DFT results

* ordered LaIn0.5Ga0.5 (Fm-3m, No. 225): WC average DOS within approximately ±0.2 eV of the Fermi level 0.635 states/eV per atom, average band velocity magnitude at E_F 3.564 10⁵ m/s
* PdPt6Sb2 (Immm, No. 71): r2SCAN meta-GGA reflectivity for light of wavelength 450 nm 51 %, reflectivity for light of wavelength 550 nm 52 %, reflectivity for light of wavelength 633 nm 59 %, reflectivity for light of wavelength 650 nm 60 %
* BaF (Fddd): r2SCAN meta-GGA Ba RMS displacement per axis at 0 K 0.044 Å, F RMS displacement per axis at 0 K 0.073 Å
* Sc2BiS (R-3m): r2SCAN meta-GGA worst-axis ρ_0λ 41.8 ×10⁻¹⁶ Ω m²
* Cs4CaMg3F12 (R-3m): r2SCAN meta-GGA B/G 1.92, compressional wave velocity 4.46 km/s, v_t 2.47 km/s, Debye velocity 2.76 km/s, T_Debye 320 K, glass limit of κ_lat 0.80 W/mK
* Rb3Pr2YSe6 (C2/m, No. 12): r²SCAN+rVV10 m_e* along b 0.48 m_0, effective mass of electrons along the crystallographic a axis 0.49 m_0, electron effective mass perpendicular to the ab plane 0.72 m_0
* monoclinic LaTaO4 (P21/c), (100) surface: r2SCAN meta-GGA surface semilocal IP 6.23 eV, surface electron affinity (semilocal DFT) 2.26 eV
* BaSrYCu4O8 (Amm2, No. 38): r2SCAN meta-GGA electron occupation of the 2p subshell per oxygen atom 5.1, mean energy of the filled oxygen 2p states measured from the Fermi level -3.33 eV
* ZrPd6Au2 (P42/mnm, No. 136): r2SCAN meta-GGA principal EFG component V_zz at the Zr site -0.81 ×10²¹ V/m², magnitude of e²qQ/h at the Zr site 3.46 MHz, highest zero-field quadrupole resonance frequency of the Zr nuclei 1.03 MHz
* Y6WO12 (R-3, No. 148), temperature: 300, mass of: Y, mass: 139.0: Boltzmann equation in PET-MAD, on a structure that the potential relaxed and DFT didn't, with Y's mass set to 139 wave-like tunneling fraction of κ_L at 300 K from the Boltzmann transport equation with a machine learning potential and one element's atomic mass altered 14.00 %, relative contribution of four-phonon processes to the scattering of heat-carrying modes at 300 K, from the Boltzmann transport equation with a machine-learned potential and one element's atomic mass modified 6.0 %, phonon mean free path at 50% cumulative lattice thermal conductivity at 300 K (BTE, machine-learning potential, one element's mass changed) 23.9 nm, lattice thermal conductivity along the a axis at 300 K from the Boltzmann transport equation using a machine learning interatomic potential, with the mass of one element altered 3.10 W/mK, MLIP-based phonon thermal conductivity in the b direction at 300 K from Boltzmann transport theory with one element's mass artificially altered 3.10 W/mK, lattice thermal conductivity along the c axis at 300 K (BTE, machine-learning potential) with the atomic mass of one element changed 5.46 W/mK
* Pd8AuTe2 (C2/m, No. 12): r2SCAN meta-GGA B_0 118 GPa
* Cd3Te2Cl2 (I213, No. 199): r2SCAN meta-GGA (remark: without LO-TO splitting) top zone-centre optical mode 193 cm⁻¹
* amorphous Ti51Hf26Nb18Al5: r2SCAN meta-GGA (remark: a learned potential made the glass; some cells are partly ordered; this method failed its lab check) total thermal conductivity κ_tot at T = 300 K 4.82 W/mK, electronic thermal conductivity κ_e at T = 300 K 4.30 W/mK, vibrational thermal conductivity κ_vib (300 K) 0.53 W/mK
* EuZn2Sb2 (P-3m1, No. 164): r²SCAN+rVV10 imaginary part of the dielectric constant due to interband transitions at 3 eV 20, imaginary part of the dielectric constant due to interband transitions at 5 eV 9.8
* CdSnSCl2 (Cmcm), sheet, 2 layers: rVV10 computed bandgap 2.45 eV; vs observed: bulk CdSnSCl2 (orthorhombic): band gap = 2.87 eV
* Mn3Ni20P6 (Fm-3m, No. 225): r2SCAN meta-GGA d ln M/d ln V 0.18, bulk modulus 199 GPa